At the r2SCAN meta-GGA level, the (10-12) surface of CaAuSb (P63mc) (ending in Au over Sb and 2 Ca and, on the other side, ending in Sb over Au and 2 Ca) shows a mean surface energy γ of 0.62 J m-2 and a directionally averaged mean tensile surface stress f of 0.8 N/m.
At the r²SCAN+U level, MnGaTeO6 (C2/c) shows an E above hull of 80 meV/atom, a crystal density of 6.02 g/cm^3 and a formation energy with SOC of -1.631 eV/atom.
According to r2SCAN meta-GGA, the Hf-Ir-Co compound Hf<sub>2</sub>IrCo<sub>3</sub> (No. 166) has a density of states within about 0.2 eV of the Fermi energy of 0.668 states/eV per atom, a spin polarisation of the electronic states near the Fermi level of -40.47 % and a largest on-site spin moment of 1.635 μ_B.
According to PBEsol+DMFT, MoAlO2 (R-3m) (at 16 GPa) has a maximum long-time d-shell magnetic moment in the paramagnetic phase of 0.058 μ_B, a maximum instantaneous local moment of a d shell of 1.604 μ_B and an effective mass enhancement of 1.106.
According to HSEsol, C15 ZrV<sub>2</sub> has a heat of formation of -0.01 eV/atom.
According to r2SCAN meta-GGA, tetragonal trinickel phosphide (remark: metallic, and in good metals electrons carry most of the heat) has a bulk modulus divided by modulus of rigidity of 3.51, a longitudinal wave speed c<sub>L</sub> of 6.15 km/s, a transverse wave speed c<sub>T</sub> of 2.79 km/s, an average sound velocity of 3.15 km/s, a θ<sub>D</sub> of 426 K and a minimal lattice thermal conductivity (k<sub>min</sub>) of 1.4 W m-1 K-1.
According to r²SCAN+rVV10, LaSnOTe<sub>2</sub> (No. 129) has a reflectivity at 450 nm of 28 %, a reflectivity at 550 nm of 41 %, a reflectivity at 633 nm of 31 % and a reflectivity at 650 nm of 30 %.
According to r²SCAN+U+rVV10, CsRb2MoCl8 (P2/m) has a shortest Mo–Cl bond length of 2.38 Å, a Cl–Cl nearest-neighbor distance of 2.72 Å, a shortest Rb–Cl bond length of 3.15 Å and a shortest Cs–Cl bond length of 3.68 Å.
At the r2SCAN meta-GGA level, As<sub>2</sub>S<sub>2</sub>Te (No. 139) shows a heat of formation of 0.31 eV/atom.
According to r2SCAN meta-GGA, Sc2Ni3Pt3 (Pmmm) has a Fermi-level DOS projected onto Sc 3d orbitals (per eV per Sc atom) of 0.16, a Fermi-level DOS projected onto Ni 3d orbitals (per eV per Ni atom) of 0.86 and a Fermi-level DOS projected onto Pt 5d orbitals (per eV per Pt atom) of 0.31.
At the r²SCAN+SOC level, CsVP<sub>2</sub>S<sub>7</sub> (No. 5) shows a V orbital moment for magnetization along the b axis of -0.028 μ_B.
According to r²SCAN+U+rVV10 shifted to the HSE06 gap, FeHBr4 (Cc) has a computed blueshift of the absorption onset from the bandgap of 0.06 eV, an energy at which direct absorption first reaches 10 per micrometre of 2.93 eV, a coefficient of direct absorption for 589 nm light of 0.00 per μm and an ideal solar conversion efficiency of a 0.5 micron thick PV cell without phonon-assisted absorption of 7.8 %.
At the r2SCAN meta-GGA level, CuScOTe (No. 129) (at 300 K) shows a frequency at which the normalised accumulated lattice thermal conductivity reaches 50% of 199 cm^-1 and a frequency at which the normalised accumulated lattice thermal conductivity reaches 90% of 446 cm^-1.
According to r²SCAN+U, KFe(NO<sub>3</sub>)(PO<sub>4</sub>) (No. 2) has an EFG tensor eigenvalue V<sub>zz</sub> for P of -0.45 ×10²¹ V/m², a η<sub>Q</sub>(P) of 0.17, an EFG tensor eigenvalue V<sub>zz</sub> for N of 0.46 ×10²¹ V/m², a η<sub>Q</sub>(N) of 0.52, a N NQCC (absolute value) of 0.226 MHz and a highest-frequency N NQR line of 0.199 MHz.
According to r2SCAN meta-GGA, calcium copper selenide (Ca<sub>2</sub>CuSe<sub>3</sub>) (No. 156) has a net magnetic moment μ of 0.00 μ_B/atom.
According to r2SCAN meta-GGA, the La-Ni-Ga compound LaNi<sub>3</sub>Ga<sub>4</sub> (No. 123) (remark: metallic, and in good metals electrons carry most of the heat) has a bulk modulus divided by modulus of rigidity of 3.17, a longitudinal wave speed c<sub>L</sub> of 4.57 km/s, a transverse wave speed c<sub>T</sub> of 2.15 km/s, an average sound velocity of 2.42 km/s, a θ<sub>D</sub> of 285 K and a minimal lattice thermal conductivity (k<sub>min</sub>) of 0.77 W m-1 K-1.